| Crystal | Symmetry | Theory | Result |
|---|---|---|---|
| DyGa6 | P4/nbm | r2SCAN meta-GGA | energy above hull (E_hull) 0.0 meV/atom; total DOS at the Fermi energy 0.14 per eV per atom; band-structure Sommerfeld coefficient γ_band 2.31 mJ/(mol K²); ρ_calc 7.35 g/cm3 |
| Zr3ScN | P21/c | r2SCAN meta-GGA | energy above hull (E_hull) 97 meV/atom; E_coh 5.96 eV atom⁻¹; total DOS at the Fermi energy 0.88 per eV per atom; band-structure Sommerfeld coefficient γ_band 10.35 mJ/(mol K²); ρ_calc 5.66 g/cm3 |
| RuNi2Se4 | P-1 | r2SCAN meta-GGA | energy above hull (E_hull) 74 meV/atom; E_coh 4.02 eV atom⁻¹; total DOS at the Fermi energy 0.54 per eV per atom; band-structure Sommerfeld coefficient γ_band 8.96 mJ/(mol K²); ρ_calc 7.34 g/cm3 |
| AgPd2Y | P4/mmm | r2SCAN meta-GGA | energy above hull (E_hull) 34 meV/atom; E_coh 4.48 eV atom⁻¹; total DOS at the Fermi energy 0.45 per eV per atom; band-structure Sommerfeld coefficient γ_band 4.20 mJ/(mol K²); ρ_calc 9.50 g/cm3 |
| ZnNiMg | I4mm | r2SCAN meta-GGA | energy above hull (E_hull) 105 meV/atom; E_coh 2.76 eV atom⁻¹; total DOS at the Fermi energy 0.44 per eV per atom; band-structure Sommerfeld coefficient γ_band 3.09 mJ/(mol K²); ρ_calc 5.83 g/cm3 |
| Al5Co6Ta | Cmmm | r2SCAN meta-GGA | energy above hull (E_hull) 32 meV/atom; E_coh 5.02 eV atom⁻¹; total DOS at the Fermi energy 0.32 per eV per atom; band-structure Sommerfeld coefficient γ_band 8.9 mJ/(mol K²); ρ_calc 7.72 g/cm3; E_form (SOC) -0.495 eV atom⁻¹ |
| MnPd9Pt2 | P4/mmm | r2SCAN meta-GGA | energy above hull (E_hull) 19 meV/atom; E_coh 4.43 eV atom⁻¹; total DOS at the Fermi energy 1.12 per eV per atom; band-structure Sommerfeld coefficient γ_band 31.8 mJ/(mol K²); ρ_calc 12.97 g/cm3; E_form (SOC) -0.143 eV atom⁻¹ |
| Ag4TiSc5 | P4/mmm | r2SCAN meta-GGA | energy above hull (E_hull) 32 meV/atom; E_coh 3.82 eV atom⁻¹; total DOS at the Fermi energy 0.73 per eV per atom; band-structure Sommerfeld coefficient γ_band 17.2 mJ/(mol K²); ρ_calc 5.79 g/cm3 |
| MgZr3O | Cmcm | r2SCAN meta-GGA | energy above hull (E_hull) 85 meV/atom; E_coh 5.46 eV atom⁻¹; total DOS at the Fermi energy 0.56 per eV per atom; band-structure Sommerfeld coefficient γ_band 6.55 mJ/(mol K²); ρ_calc 5.63 g/cm3 |
| Ga2PdIrBa | P4/nmm | r2SCAN meta-GGA | energy above hull (E_hull) 75 meV/atom; E_coh 4.41 eV atom⁻¹; total DOS at the Fermi energy 0.53 per eV per atom; band-structure Sommerfeld coefficient γ_band 6.30 mJ/(mol K²); ρ_calc 9.28 g/cm3; E_form (SOC) -0.606 eV atom⁻¹ |
| Al4Zn2Ba3 | C2/m | r2SCAN meta-GGA | energy above hull (E_hull) 40 meV/atom; E_coh 2.85 eV atom⁻¹; total DOS at the Fermi energy 0.46 per eV per atom; band-structure Sommerfeld coefficient γ_band 9.81 mJ/(mol K²); ρ_calc 4.12 g/cm3 |
| Sr6PdAu2 | Pnnm | r2SCAN meta-GGA | energy above hull (E_hull) 16 meV/atom; E_coh 2.94 eV atom⁻¹; total DOS at the Fermi energy 0.38 per eV per atom; band-structure Sommerfeld coefficient γ_band 8.10 mJ/(mol K²); ρ_calc 4.61 g/cm3; E_form (SOC) -0.529 eV atom⁻¹ |
| Nb2TaFeSe10 | Pm | r²SCAN+rVV10 | energy above hull (E_hull) 15 meV/atom; E_coh 4.57 eV atom⁻¹; total DOS at the Fermi energy 0.29 per eV per atom; band-structure Sommerfeld coefficient γ_band 9.5 mJ/(mol K²); ρ_calc 6.51 g/cm3; E_form (SOC) -0.719 eV atom⁻¹ |
| AlNi9Hf2 | P4/mmm | r2SCAN meta-GGA | energy above hull (E_hull) 11 meV/atom; E_coh 5.31 eV atom⁻¹; total DOS at the Fermi energy 0.38 per eV per atom; band-structure Sommerfeld coefficient γ_band 10.7 mJ/(mol K²); ρ_calc 10.49 g/cm3; E_form (SOC) -0.468 eV atom⁻¹ |
| Fe2V | I4/mmm | r2SCAN meta-GGA | energy above hull (E_hull) 0.0 meV/atom; E_coh 4.79 eV atom⁻¹; total DOS at the Fermi energy 0.41 per eV per atom; band-structure Sommerfeld coefficient γ_band 2.91 mJ/(mol K²); ρ_calc 7.33 g/cm3 |
| Zn11PtHf | C2/m | r2SCAN meta-GGA | energy above hull (E_hull) 39 meV/atom; E_coh 2.38 eV atom⁻¹; total DOS at the Fermi energy 0.26 per eV per atom; band-structure Sommerfeld coefficient γ_band 8.1 mJ/(mol K²); ρ_calc 9.51 g/cm3; E_form (SOC) -0.205 eV atom⁻¹ |
| EuFe4Sb12 | Im-3 | r2SCAN meta-GGA | energy above hull (E_hull) 40 meV/atom; E_coh 3.13 eV atom⁻¹; total DOS at the Fermi energy 0.33 per eV per atom; band-structure Sommerfeld coefficient γ_band 13.3 mJ/(mol K²); ρ_calc 7.83 g/cm3; E_form (SOC) -0.106 eV atom⁻¹ |
| Sc3Mg4S8 | C2/m | r2SCAN meta-GGA | energy above hull (E_hull) 61 meV/atom; E_coh 4.71 eV atom⁻¹; total DOS at the Fermi energy 0.19 per eV per atom; band-structure Sommerfeld coefficient γ_band 6.8 mJ/(mol K²); ρ_calc 2.89 g/cm3 |
| La5BiS4 | C2/m | r²SCAN+rVV10 | energy above hull (E_hull) 59 meV/atom; E_coh 5.77 eV atom⁻¹; total DOS at the Fermi energy 0.53 per eV per atom; band-structure Sommerfeld coefficient γ_band 12.5 mJ/(mol K²); ρ_calc 6.27 g/cm3; E_form (SOC) -2.174 eV atom⁻¹ |
| Ru2Sr2BP2 | C2/m | r2SCAN meta-GGA | energy above hull (E_hull) 52 meV/atom; E_coh 5.04 eV atom⁻¹; total DOS at the Fermi energy 0.33 per eV per atom; band-structure Sommerfeld coefficient γ_band 5.39 mJ/(mol K²); ρ_calc 5.46 g/cm3 |
| IrSrSi2 | Cmcm | r2SCAN meta-GGA | energy above hull (E_hull) 29 meV/atom; E_coh 5.30 eV atom⁻¹; total DOS at the Fermi energy 0.41 per eV per atom; band-structure Sommerfeld coefficient γ_band 3.84 mJ/(mol K²); ρ_calc 7.10 g/cm3; E_form (SOC) -0.731 eV atom⁻¹ |
| Co2Mg2Sc5 | Cmce | r2SCAN meta-GGA | energy above hull (E_hull) 129 meV/atom; E_coh 3.74 eV atom⁻¹; total DOS at the Fermi energy 0.76 per eV per atom; band-structure Sommerfeld coefficient γ_band 16.02 mJ/(mol K²); ρ_calc 3.45 g/cm3 |
| Hf6ZnC4 | Cmcm | r2SCAN meta-GGA | energy above hull (E_hull) 5 meV/atom; E_coh 7.26 eV atom⁻¹; total DOS at the Fermi energy 0.29 per eV per atom; band-structure Sommerfeld coefficient γ_band 7.4 mJ/(mol K²); ρ_calc 12.34 g/cm3; E_form (SOC) -0.884 eV atom⁻¹ |
| Ir8Mn | I4/mmm | r2SCAN meta-GGA | energy above hull (E_hull) 26 meV/atom; E_coh 6.79 eV atom⁻¹; total DOS at the Fermi energy 0.71 per eV per atom; band-structure Sommerfeld coefficient γ_band 15.12 mJ/(mol K²); ρ_calc 20.87 g/cm3; E_form (SOC) -0.108 eV atom⁻¹ |